DFT results

According to DFT (PBE), ErFeC4 (erbium iron carbide) [I4/mmm, no. 139] has a unit cell volume (48 atoms) of 436.8 Å³ and a volume per atom of 9.100 Å³.
At the r²SCAN+rVV10 level, BiSb7Te12 [C2/m] shows a unit-cell volume of 2650 Å³, a number of formula units Z of 4 and a volume per atom of 33.12 Å³.
At the Stillinger-Weber (force field) level, Hg2STe [P3m1] shows a conventional cell volume of 116.0 Å³ and a number of formula units Z of 1.
At the DFT (PBEsol) level, monoclinic trinickel tetraselenide shows a volume of the conventional unit cell of 223.5 Å³ and a number of atoms in the cell of 14.
According to PBEsol+D3, MgBe2As2 (magnesium beryllium arsenide) [P-3m1, no. 164] has a volume of the conventional unit cell (5 atoms) of 76.70 Å³ and a volume per atom of 15.34 Å³.
At the r²SCAN+D4 level, (C3N3Cl3)(CCl4) [R3m] shows a volume of the conventional unit cell (hexagonal axes) of 917.7 Å³ and a number of atoms in the cell of 42.
At the PET-OMAD-S (machine-learned potential) level, Ge2SiC2 [C2/m, no. 12] shows a volume of the conventional unit cell (Z = 4) of 266.2 Å³.
According to r²SCAN+rVV10, intermetallic YCuAg3Zn2 [Fmm2, no. 42] has a volume of the unit cell of 472.6 Å³ and a number of formula units Z of 4.
At the r²SCAN+D3(BJ) level, HfZrVS6 (hafnium zirconium vanadium sulfide) [P312, no. 149] shows a unit cell volume of 186.4 Å³ and a number of atoms in the cell of 9.
According to DFT (PBE), copper(I) oxide [Pn-3m, no. 224] has a unit-cell volume of 79.98 Å³ and a number of atoms in the cell of 6.
According to SevenNet-0 (machine-learned potential), NbW2CrN2 [P4mm] has a conventional cell volume (6 atoms) of 70.04 Å³ and a volume per atom of 11.67 Å³.
According to PET-MAD-S 1.6 (machine-learned potential), AgAu4PdSn2 [Pmm2] has a volume of the conventional unit cell (8 atoms) of 148.7 Å³.
At the DFT (PBE) level, vacancy-ordered double perovskite Rb2MnCl6 shows a unit-cell volume (Z = 4) of 1043 Å³.
At the r²SCAN+D3(BJ)-ATM level, K2HOBr [P2_1/m, no. 11] shows a volume of the unit cell (10 atoms) of 224.0 Å³.
At the DFT (PBEsol) level, AlInN2 (aluminum indium nitride) [R3m, no. 160] shows a unit cell volume (hexagonal axes) of 154.2 Å³ and a number of formula units Z of 3.
According to r2SCAN meta-GGA, Sn2PbSi (tin lead silicide) [R3m, no. 160] has a volume of the unit cell (hexagonal axes) of 392.5 Å³ and a number of formula units Z of 3.
According to SevenNet-0 (machine-learned potential), intermetallic Ta2V [I4/mmm, no. 139] has a unit cell volume of 101.4 Å³ and a number of atoms in the cell of 6.
At the r2SCAN meta-GGA level, InTc3O12 (indium technetium oxide) [R3c, no. 161] shows a volume of the conventional unit cell (hexagonal axes) of 1901 Å³, a number of formula units Z of 6 and a volume per atom of 19.80 Å³.
At the r²SCAN+rVV10 level, Ag3TaTe2Se2 [Cmm2] shows a conventional cell volume of 487.5 Å³ and a number of atoms in the cell of 16.
According to DFT (PBEsol), La2PdNi3As4 (lanthanum palladium nickel arsenide) [P-4m2, no. 115] has a unit cell volume (Z = 1) of 171.7 Å³ and a volume per atom of 17.17 Å³.
At the Stillinger-Weber (force field) level, Zn8S5Se3 [P3m1, no. 156] shows a volume of the conventional unit cell of 335.4 Å³ and a number of formula units Z of 1.
At the r²SCANh level, BeHg3S2Se2 [Fmm2, no. 42] shows a conventional cell volume (32 atoms) of 764.2 Å³.
According to r2SCAN meta-GGA, Al2CS [P-4m2, no. 115] has a unit cell volume (4 atoms) of 60.65 Å³ and a volume per atom of 15.16 Å³.
At the Stillinger-Weber (force field) level, Hg8SeTe7 [Pmm2, no. 25] shows a volume of the unit cell of 527.4 Å³ and a number of formula units Z of 1.
At the r2SCAN meta-GGA level, Na2Mn5F12 [P1] shows a volume of the unit cell of 261.1 Å³ and a number of formula units Z of 1.
At the PET-OMat-S (machine-learned potential) level, intermetallic Zr5NbAu2 [P-4m2, no. 115] shows a volume of the unit cell of 164.8 Å³ and a number of atoms in the cell of 8.
At the PET-OMat-S (machine-learned potential) level, Sr3AsBr3 [Pm-3m] shows a conventional cell volume of 249.4 Å³, a number of atoms in the cell of 7 and a volume per atom of 35.63 Å³.
At the DFT (PBE) level, RbInTe2 (rubidium indium telluride) [I4/mcm, no. 140] shows a unit-cell volume of 618.0 Å³ and a number of atoms in the cell of 16.
According to MACE-MPA-0 (machine-learned potential), lutetium niobate [P-4m2, no. 115] has a unit cell volume (6 atoms) of 67.71 Å³ and a volume per atom of 11.28 Å³.
According to GAM, CaMgGe (calcium magnesium germanide) [P6_3/mmc, no. 194] (remark: doubtful: it relaxed to a cell whose proportions differ from the given one's by over 8%) has a unit cell volume (6 atoms) of 142.6 Å³.
According to HISS, CaLa2CSn [P4/mmm] has a unit cell volume (Z = 1) of 137.3 Å³.
At the optB88-vdW level, cesium triiodide [Pnma, no. 62] shows a unit cell volume (Z = 4) of 767.8 Å³ and a volume per atom of 47.99 Å³.